First-principles data

When B4NPAs2 (P-4m2) is calculated with MACE-MPA-0 (machine-learned potential) (remark: doubtful: it relaxed to a cell whose proportions differ from the given one's by over 8%), the cell volume is 90.36 Å³ and the number of atoms in the cell is 8.
When PdSiF6 (R-3m) is calculated with GGA-PBEsol (remark: doubtful), the conventional cell volume (hexagonal axes, Z = 3) is 539.5 Å³.
When YCoMnF7 (Pnma) is calculated with r2SCAN+U, the unit-cell volume is 509.6 Å³ and the number of atoms in the cell is 40.
We ran SCAN on CrCl3 (C2/m) and found that its unit cell volume is 370.9 Å³ and its number of formula units Z is 4.